According to r²SCAN, CuNb3 (space group Pm-3n) has a νH of 0.329, a speed of sound (longitudinal, polycrystalline) of 5.598 km/s, an isotropic aggregate VS of 2.825 km/s and a θD^el of 369.7 K. According to PBEsol, half-Heusler NiScSb has a νH of 0.239, a speed of sound (longitudinal, polycrystalline) of 5.581 km/s, an isotropic aggregate VS of 3.269 km/s and a θD^el of 409.4 K. At the PBEsol level, V3PdN (space group Pm-3m) shows a νH of 0.301, a speed of sound (longitudinal, polycrystalline) of 7.268 km/s, an isotropic aggregate VS of 3.878 km/s and a θD^el of 566.9 K. According to PBEsol, BiHgBaNa (space group F-43m) has a νH of 0.310, a speed of sound (longitudinal, polycrystalline) of 2.439 km/s, an isotropic aggregate VS of 1.280 km/s and a θD^el of 134.3 K.